Calculated properties

Hf3SnO8 (Amm2, orthorhombic) by DFT (PBE) → cell volume (24 atoms) 274.6 Å³, volume per atom 11.44 Å³
Rb2KTaSe4 (C2/c) by r2SCAN meta-GGA → cell volume 1223 Å³, number of formula units Z 4, volume per atom 38.22 Å³
nickel(II) telluride (Cmcm, orthorhombic) by PET-OMAD-S (machine-learned potential) → unit cell volume 150.0 Å³, number of atoms in the cell 8
Li3USn2Te6 (C2/m, monoclinic) by r2SCAN+rVV10 → volume of the conventional unit cell (24 atoms) 693.1 Å³
In3O2 (I4/mmm, tetragonal) by DFT (PBEsol) → cell volume V 179.9 Å³, number of formula units Z 2, volume per atom 17.99 Å³
Co4Ni5 (I4/mmm, tetragonal) by EAM (force field) → cell volume V (18 atoms) 198.2 Å³
AsGaO2S (P4mm, tetragonal) by MS1 → unit cell volume 71.91 Å³, number of formula units Z 1, volume per atom 14.38 Å³
CaPo (Fm-3m) by r2SCAN+rVV10 → unit-cell volume (Z = 4) 274.9 Å³
Cu3AgBr4Cl4 (C2/m, monoclinic) by DFT-LDA (remark: doubtful) → unit cell volume (Z = 2) 505.0 Å³
SrZr(BO3)2 (R-3, rhombohedral) by HSE06 hybrid DFT → unit cell volume (hexagonal axes, 30 atoms) 368.1 Å³, volume per atom 12.27 Å³
RbKCl2F12 (R-3) by PET-MAD-S 1.6 (machine-learned potential) → unit cell volume (hexagonal axes) 695.3 Å³, number of formula units Z 3
Ni2SiO4 (Fd-3m) by r2SCAN+U → unit cell volume 523.0 Å³, number of atoms in the cell 56
CuFeVO5 (Pnma) by r2SCAN meta-GGA → volume of the conventional unit cell (32 atoms) 385.6 Å³
actinium oxide (P-3m1, trigonal) by PET-OMat-S+D3(BJ) (machine-learned potential) → conventional cell volume (Z = 1) 86.66 Å³, volume per atom 17.33 Å³
Sc4PtGa3 (Amm2, orthorhombic) by revTPSS → cell volume (16 atoms) 303.2 Å³
PtHgPb4 (I422, tetragonal) by DFT (PBE) → unit cell volume (12 atoms) 325.8 Å³
filled skutterudite CaOs4Sb12 by PET-OMAD-S (machine-learned potential) → unit cell volume 808.8 Å³, number of formula units Z 2
PbMg2Se3 (P-3m1, trigonal) by DFT (PBE) → unit cell volume 143.0 Å³, number of atoms in the cell 6
PbNb8O21 (P2/c, monoclinic) by r2SCAN meta-GGA → cell volume 744.6 Å³, number of atoms in the cell 60, volume per atom 12.41 Å³
Ni2AgGa (I4/mmm, tetragonal) by r2SCAN-L → volume of the conventional unit cell 104.3 Å³, number of formula units Z 2
TiNbGe2 (R-3m, rhombohedral) by DFT (PBE) → unit cell volume (hexagonal axes, Z = 3) 213.3 Å³
BaAg2SnS3Se (P1, triclinic) by DFT (PBEsol) → unit cell volume 199.7 Å³, number of atoms in the cell 8
ordered MoS1.5Se0.5 (P3m1, trigonal) by GFN1-xTB (tight binding) (remark: doubtful: it relaxed to a cell whose proportions differ from the given one's by over 8%) → cell volume 110.7 Å³, number of atoms in the cell 6
thortveitite-type magnesium pyroarsenate by PET-OMat-S (machine-learned potential) → conventional cell volume 270.9 Å³, number of atoms in the cell 22